First-principles data

formula, symmetry, case, theory, result, lab value
BeTe, F-43m, +3.6% biaxial strain in the (110) plane, SCAN, volume 24 Å³/atom, -
sodium bismuthate, "Cmcm, #63", -, HSE06, calculated band gap 1.9 eV, NaBiO3 (R-3): band gap 2.53 eV
MgZnO2, P3m1, -2.4% uniaxial strain along [11-20], PET-OMAD-S (machine-learned potential), volume 12 Å³/atom, -
fcc iron, -, -, r2SCAN, calculated band gap 0.0 eV, "band gap 0 eV (gamma, metallic, no gap)"
Zr3Te2, "I4/mmm, #139", -, r2SCAN+rVV10, volume 26 Å³/atom, -
K2MgF4, "Fd-3m, #227", -, r2SCAN, calculated band gap 7.0 eV, -
rock-salt cesium fluoride, -, -, LDA, bulk modulus 34 GPa, "bulk modulus 23.5 GPa (NaCl structure, 298 K, adiabatic)"
Mg3Ni2AuH3, "Pmmm, #47", -, "r2SCAN, quasi-harmonic to first order", mean linear thermal expansion at 300 K by r2SCAN 19.8 10⁻⁶/K; mean Grüneisen parameter at 300 K by r2SCAN 1.88, -
RbPF6, P63mc, -, r2SCAN, energy of formation -3.0 eV/atom, -
promethium oxide, "R-3c, #167", -, r2SCAN, energy of formation -3.7 eV/atom, -
Rh2CuH3, "P-3m1, #164", -, isotropic Eliashberg theory in PBEsol, superconducting temperature by isotropic Eliashberg theory 0.2 K, -
Zr2Nb3N6, "Cm, #8", -, r2SCAN, density 6.89 g/cm³; energy above competing phases 51 meV/atom; cohesive energy 6.87 eV/atom; states at Fermi level 0.27 per eV per atom, -
ZrBeSi, "I4_1md, #109", -, "phonons alone in PBEsol, at 300 K", mean free path of electrons at 300 K 57.0 nm, -
NaAg(NO3)2, "R-3, #148", -, the Bethe-Salpeter equation (on r2SCAN's bands), binding energy of the lowest singlet exciton by the Bethe-Salpeter equation 2.245 eV; height of the first bright exciton above the lowest singlet 1019 meV; total oscillator strength of the first bright exciton 1.81 per nm³; best-polarised oscillator strength of the first bright exciton 2.7 per nm³; height of the lowest singlet exciton above the lowest triplet 367.5 meV, -
scheelite-type silver periodate, -, -, HSE06, calculated least direct gap 1.79 eV, -
Tl2AlF5, "P4/mmm, #123", -, HSE06, calculated band gap 4.8 eV, -